First-principles data

r2SCAN+rVV10 predicts that Ca3RuBr3 [P21/m] has a unit cell volume of 419.3 Å³ and a number of formula units Z of 2.

PET-OMat-S (machine-learned potential) predicts that tetragonal CoFeSc4 [I422] has a unit cell volume of 224.1 Å³ and a number of atoms in the cell of 12.

r²SCAN predicts that tetragonal Ni3Th2P4 [P-4m2] has a cell volume V (Z = 1) of 146.1 Å³.

r²SCAN gives LiSrHfPd [P4/nmm] a unit-cell volume (Z = 2) of 194.9 Å³ and a volume per atom of 24.36 Å³.